CaZn2As2 in P-3m1, interstitial As, in the growth that favours it most
functional: r2SCAN with HSE06 band edges
defect formation energy at mid-gap: 2.84 eV

NbZr4C5 in I4/mmm
functional: DFT (r2SCAN)
average Bader charge of Zr: 2.00 e
average Bader charge of Nb: 1.88 e
average Bader charge of C: -1.97 e